Within PET-OMat-S (machine-learned potential), SrMgPdGe2 (space group I-4m2) is found to have an incompressibility of 61 GPa.
Ru3NiGa4 (space group R-3m) was studied in SevenNet-l3i5 (machine-learned potential), where its c44 equals 36.07 GPa, its Poisson's ratio (Hill) equals 0.407, its longitudinal sound velocity vl (polycrystalline) equals 4.902 km s⁻¹, its polycrystalline transverse sound velocity equals 1.944 km s⁻¹ and its Debye characteristic temperature from elastic data equals 274.9 K.
Within DFT-r2SCAN, Tm2Pd2Pb (space group P4/mbm) is found to have a ΔEf of -0.93 eV per atom.
Within r²SCAN + SOC, ZnB3O4(OH)3 (space group P21/c) is found to have a r²SCAN bandgap including SOC of 5.55 eV.
Within DFT-r2SCAN, MgBeO2 (space group Pna2_1) is found to have a dominant Raman mode frequency of 536 cm-1, a percentage share of the strongest Raman line in the spectrum's area of 16, a differential Raman cross section per unit volume of the strongest line of 5.3 ×10⁻⁹ per cm per sr, a summed Raman efficiency ΣS_i (all peaks) of 34 ×10⁻⁹ per cm per sr and an isotropic average of the electronic dielectric tensor of 2.89.
gallium(II) oxide (space group Imm2) was studied in DFT-r2SCAN, where its strongest IR peak position equals 516 cm-1, its infrared intensity IIR of the strongest IR-active phonon equals 431 km/mol, its total infrared intensity equals 1273 km/mol and its highest longitudinal-optic (LO) polar mode frequency equals 722 cm-1.
Within DFT-HSE06, a vacant O site (Vac_O) in BaSr2O3 (space group Immm) (crystallographic site 2d, (x, y, z) = (0.5, 0, 0.5)) (remark: further charges may be stable) is found to have a (+2/+1) charge transition level above the VBM of 2.07 eV and a (+2/+1) charge transition level below the CBM of 1.85 eV.
Within DFT-HSE06, a pair made of a H interstitial defect and Al on the Ge site (H_i–Al_Ge) in argutite (germanium oxide) is found to have a complex binding energy (energy cost of separating the pair) for (Al_Ge-H_i)[0] formed from Al_Ge[-1] + H_i[+1] of 0.57 eV.
Mg2Al3GaO8 (space group R-3m) was studied in DFT-r2SCAN, where its calculated smallest valence-to-conduction band gap at the same k-point equals 5.423 eV.
Within PBEsol+U+D4, barium zinc oxysulfide (space group P6_3mc) is found to have a static dielectric constant of 11.4.
Ag2Au6Si (space group P-62m) was studied in DFT-r2SCAN, where its reflectivity (450 nm) equals 57 %, its reflectivity (550 nm) equals 71 %, its reflectivity (633 nm) equals 75 % and its reflectivity (650 nm) equals 76 %.
CaPbO3 (space group Pnma) was studied in G0W0 with the Wannier-Mott model (from r²SCAN) (remark: with the binding by the Wannier-Mott model), where its calculated optical energy gap from BSE on top of G0W0 equals 1.78 eV.